DFT results

- Ba$_{2}$InO$_{3}$F (space group P4/nmm): PET-OMAD-S (machine-learned potential) unit cell volume 240.4 Å³, number of formula units Z 2
- CdLa$_{2}$VO$_{6}$ (space group R$\bar{3}$): PET-OMat-S (machine-learned potential) unit cell volume (hexagonal axes, 30 atoms) 411.0 Å³
- Ta(BO$_{3}$)(TeO$_{3}$) (space group P3): PBE unit cell volume (Z = 1) 123.1 Å³, volume per atom 13.68 Å³
- Co$_{2}$P$_{5}$O$_{16}$ (space group P2/c): HSE06 unit cell volume 646.3 Å³, number of atoms in the cell 46
- La$_{2}$Co$_{3}$Sn (space group R$\bar{3}$m): r²SCAN unit cell volume (hexagonal axes, Z = 3) 360.9 Å³
- MgPt$_{7}$ (space group Fm$\bar{3}$m): r²SCAN unit cell volume 487.4 Å³, number of formula units Z 4
- LuOH (space group R-3m): MACE-MPA-0 (machine-learned potential) unit cell volume (hexagonal axes, Z = 6) 205.9 Å³
- ScZr$_{2}$V$_{3}$N$_{3}$ (space group Pmm2): r²SCAN unit cell volume 461.2 Å³, number of formula units Z 4
- MgZr3P (space group Pm-3m): PBEsol unit cell volume 115.5 Å³, number of formula units Z 1, volume per atom 23.10 Å³
- CsO (space group P6$_{3}$/mmc): PBEsol unit cell volume 196.0 Å³, number of atoms in the cell 8
- CsCl-type FeRh: PBEsol unit cell volume (Z = 1) 26.10 Å³
- KReF$_{6}$ (space group R$\bar{3}$m): SevenNet-0 (machine-learned potential) unit cell volume (hexagonal axes) 396.0 Å³, number of atoms in the cell 24, volume per atom 16.50 Å³
- 1T-GeTe$_{2}$ (space group P$\bar{3}$m1): r²SCAN+rVV10 unit cell volume (3 atoms) 85.02 Å³
- Cu2CdSnSe4 (space group Fmm2): PBEsol unit cell volume (Z = 4) 770.8 Å³
- CuAl3As2Se2 (space group P-4m2): LDA unit cell volume 172.4 Å³, number of atoms in the cell 8
- 3R-CuAlO$_{2}$: PBEsol unit cell volume (hexagonal axes, 12 atoms) 119.1 Å³
- C12H10CoN8 (space group P-1): r²SCAN+rVV10 unit cell volume 618.1 Å³, number of formula units Z 2
- LaMn2AlGaB (space group P4mm): SevenNet-0 (machine-learned potential) unit cell volume 95.35 Å³, number of formula units Z 1
- MgSiO$_{3}$ (space group P2$_{1}$/c): MACE-MPA-0 (machine-learned potential) unit cell volume 874.0 Å³, number of formula units Z 16, volume per atom 10.93 Å³
- Co$_{2}$In$_{3}$ (space group P$\bar{3}$m1): SevenNet-l3i5 (machine-learned potential) unit cell volume 90.86 Å³, number of formula units Z 1, volume per atom 18.17 Å³
- Cs$_{2}$GaVBr$_{6}$ (space group Fm$\bar{3}$m): r²SCAN+U+rVV10 unit cell volume (Z = 4) 1312 Å³
- AgCuS (space group Cmcm): PBE unit cell volume 230.2 Å³, number of atoms in the cell 12, volume per atom 19.18 Å³
- Ta$_{3}$NiRu$_{2}$ (space group Cmmm): r²SCAN unit cell volume 365.5 Å³, number of atoms in the cell 24
- Cd2Zn2Hg2S3Se3 (space group P1): Stillinger-Weber (force field) unit cell volume (Z = 1) 295.5 Å³, volume per atom 24.63 Å³
- IrPt2AgAl4 (space group Pmmm): HSE06 unit cell volume 116.0 Å³, number of atoms in the cell 8, volume per atom 14.51 Å³
- C5H4N2Se2 (space group P21/m): r²SCAN+D3(BJ) unit cell volume 306.6 Å³, number of formula units Z 2
- MgBe$_{2}$ZnSeS$_{3}$ (space group Cm): r²SCAN+D3(BJ)-ATM unit cell volume 289.6 Å³, number of formula units Z 2, volume per atom 18.10 Å³
- BiCoO3 (space group R3): r²SCAN unit cell volume (hexagonal axes, 30 atoms) 347.7 Å³
- Ti$_{4}$In$_{5}$Al$_{2}$ (space group P2/m): r²SCAN unit cell volume (11 atoms) 210.3 Å³
- K$_{2}$VCS (space group P$\bar{6}$m2): BLYP unit cell volume (Z = 1) 121.6 Å³
- Ti$_{6}$InSb (space group Pm$\bar{3}$): PBEsol unit cell volume 138.1 Å³, number of atoms in the cell 8
- CrCoSe$_{2}$ (space group P$\bar{3}$1m): PBEsol (remark: doubtful) unit cell volume (12 atoms) 189.6 Å³, volume per atom 15.80 Å³